Calculated properties

Calculations on VAu2 in Immm with DFT-r2SCAN yield an average spin moment ms per V site including the moments it induces of 2.39 μ_B.
Calculations on the Ba2ZrS4(001)/AlAs(100) heterointerface with r2SCAN+rVV10 with HSE06 band edges yield a band offset VBM(film) − VBM(substrate) of -1.67 eV and a band offset CBM(film) − CBM(substrate) of -2.29 eV.
With r2SCAN+U, we obtain for BO4W in C2/m a heat of formation of -2.3 eV per atom.
Calculations on LiO5PaV in C2/c with r2SCAN shifted to the HSE06 gap yield a refractive index in the long-wavelength limit of 2.02, a clamped-ion dielectric permittivity ε(∞) of 4.09, an index of refraction n for 589 nm light of 2.26, a long-wavelength birefringence of 0.124, a birefringence value (Δn) at λ = 589 nm of 0.406 and a direct-transition absorption onset at α = 1 × 10⁴ cm⁻¹ of 2.25 eV.
Calculations on Cd2MgTe4Zn in P-42m with DFT-PBEsol yield a stiffness matrix element C13 of 35.79 GPa, a stiffness matrix element C33 of 53.30 GPa, a stiffness matrix element C44 of 21.49 GPa, a VRH Poisson's ratio of 0.338, a longitudinal acoustic velocity (polycrystalline average) of 3.438 km/s and a transverse sound velocity vt of the polycrystalline aggregate of 1.702 km/s.
With DFT-r2SCAN, we obtain for Ag2Pd3Sr8 in Cmmm a R at λ = 450 nm of 49 %, a R at λ = 550 nm of 59 %, a R at λ = 633 nm of 63 % and a R at λ = 650 nm of 63 %.
Calculations on Cl at an interstitial site (Cl(i)) in amorphous zirconium-oxygen (33.3 at.% Zr and 66.7 at.% O) with DFT-HSE06 (remark: this method failed its lab check; a learned potential made the glass) yield a standard deviation over sites of the +1/0 transition level above the valence band edge of 0.52 eV, a standard deviation over sites of the 0/-1 transition level above the valence band edge of 0.36 eV and a standard deviation over sites of the +1/-1 transition level above the valence band edge of 0.41 eV.
Calculations on CaGa4Pd in Cmcm with DFT-r2SCAN yield a mean atoms-in-molecules (AIM) basin volume for Ca of 13.5 Å^3, a mean atoms-in-molecules (AIM) basin volume for Pd of 20.8 Å^3 and a mean atoms-in-molecules (AIM) basin volume for Ga of 19.0 Å^3.
With r2SCAN with HSE06 band edges, we obtain for an O-site vacancy (V(O)) in cubic O8Ti3Zn2 (site 24e at 0.11 0.14 0.39) (remark: further charges may be stable) a ZPL for capture of a valence-band hole (initial charge state 0) of 3.30 eV, an E_rel (h⁺ capture at q = 0) of 1.18 eV, an average phonon energy ⟨ħω⟩ for hole trapping at a defect of charge 0 of 48 meV, a lower bound on the Huang–Rhys factor S for hole capture in charge state 0 of 24.4, a classical nonradiative hole-trapping barrier (defect charge 0 before capture) of 0.96 eV and an emission maximum assuming radiative hole capture by a center of charge 0 of 2.12 eV.
Calculations on C13H14BrNO in P-1 with r2SCAN+rVV10 shifted to the HSE06 gap yield a direct-transition absorption onset at α = 1 × 10⁴ cm⁻¹ of 3.58 eV, a computed blueshift of the absorption onset from the bandgap of 0.03 eV, a direct-transition absorption onset at α = 10 × 10⁴ cm⁻¹ of 3.66 eV, an absorption coefficient at 589 nm from direct transitions of 0.00 per μm and an ideal solar conversion efficiency of a 0.5 micron thick PV cell without phonon-assisted absorption of 0.9 %.
With DFT-r2SCAN, we obtain for Ti3N4 (titanium(IV) nitride) in Cmmm an elastic shear modulus of 162 GPa and an elastic modulus of 394 GPa.
Calculations on BiMn2O5 in Pbam with PBE+D3 yield a clamped-ion dielectric permittivity ε(∞) of 10.2.
Calculations on Cs2F8Sb in C2/m with r2SCAN shifted to the HSE06 gap yield a real part of the refractive index for E ∥ b at 589 nm of 1.36, a refractive index at 589 nm in a direction 20° from the a axis of 1.37 and a refractive index at 42° from [001] at a wavelength of 589 nm of 1.49.
Calculations on CSeY2(10-11) surface in R-3m (outermost layer half a layer of Se, subsurface Y) with DFT-r2SCAN yield a shift of the outer Se atoms toward the vacuum, relative to the slab midplane of 0.22 Å.
Calculations on CdS5Zn4 in P3m1 with DFT-r2SCAN yield a hydrogenic donor ionization energy ED of 47.8 meV, an effective donor Bohr radius aD of 17.4 Å and an ε_static (point-charge screening) of 8.6.
With r2SCAN+U, we obtain for LaMoO6Sr2 in P21/c a vibrational free energy at 50 K of 52 meV per atom, a vibrational free energy at 100 K of 49 meV per atom, a vibrational free energy at 200 K of 36 meV per atom, a vibrational free energy at 298 K of 15 meV per atom, a vibrational free energy at 600 K of -91 meV per atom and a vibrational free energy at 1000 K of -287 meV per atom.
Calculations on Hf4Rh7Sn6 in Im-3m with DFT-r2SCAN yield a principal EFG component Vzz at the Hf site of 39.8 ×10²¹ V/m², a quadrupole asymmetry parameter for hafnium of 0.00, a Hf NQCC (absolute value) of 3239 MHz, a highest-frequency Hf NQR line of 694 MHz, a principal EFG component Vzz at the Sn site of 3.51 ×10²¹ V/m² and a quadrupole asymmetry parameter for tin of 0.00.
With r2SCAN+rVV10, we obtain for BiCa2 in P4/nmm a magnetization M of 0.3 μ_B/atom.
Calculations on the (10-10) surface of Sc3AgIn2 in P-3m1 (4.3 Å film) with DFT (LDA) yield a DOS within ~0.2 eV of EF of 1.299 states/eV per atom.
Calculations on the diamond(111)–TiSi interface with DFT-r2SCAN yield an interfacial energy γ of 3.21 J/m2.
With DFT-r2SCAN, we obtain for Ag2B2HfO6 in C2/m a b-axis hole effective mass of 1.2 m₀, an effective hole mass along a direction tilted 6° from the normal to the b–c plane of 2.9 m₀ and a hole mass 6° off the c-axis of 5.7 m₀.
Calculations on FeGaRh2 in P4/mmm with DFT-r2SCAN yield a 4p-projected electron count per Ga site in the occupied bands of 2.3 and an occupied Ga 4p band centre relative to EF of -4.42 eV.
Calculations on Zn3PdAg in C2/c (at 5 GPa) with r2SCAN+D3(BJ)+SOC yield a DOS within ~0.2 eV of EF of 0.259 states/eV per atom.
With r2SCAN+rVV10, we obtain for C9H10F6O5 in P21 an E_above_hull of 244 meV per atom, a cohesive energy Ec of 4.61 eV per atom and a density ρ of 1.80 g/cc.
With DFT-r2SCAN, we obtain for IrO6Sr3Y in R-3c an electron mass m* in the basal (ab) plane of 3.8 m₀ and an electron effective mass along c of 0.61 m₀.
Experimentally, unstrained SiC (phase not stated) has a band gap of 2.3 eV (298 K, one of two polymorphs). With GW (G0W0 from HSE06), we obtain for SiC in P3m1 (+1.5% biaxial strain in the (11-20) plane) a computed Eg of 2.9 eV.
With DFT-PBEsol, we obtain for As2BaHfO8 in C2/m (remark: doubtful) a hole eff. mass (directional harmonic avg.) of 3.588 m₀.
Calculations on Cs2ZrCl6(111) deposited on V2O5(001) with r2SCAN+rVV10 yield a work of separation of 0.18 J/m2, a shortest nearest-neighbour distance across the interface of 3.19 Å and an interface dipole Δ of -0.40 eV.
With DFT-r2SCAN, we obtain for CuNiZr in I4mm (on the lattice of TiNiCu) a minimum optical phonon frequency ω_min at the Γ point (imaginary modes negative) of 225.8 1/cm.
Calculations on LaMg4Sc in F-43m with DFT-r2SCAN yield a mean atomic volume of 26 Å^3/atom.
Calculations on MnNiSi2 in P21 with DFT-r2SCAN yield a density of states at the Fermi level of 0.18 per eV per atom.
With r2SCAN+rVV10, we obtain for Bi4Ca3Sc2 in C2/m a heat of formation of -0.9 eV per atom.